Calculated properties

[PBEsol+D3] rutile SnO2 in P42/mnm: volume of the unit cell = 72.06 Å³, number of formula units Z = 2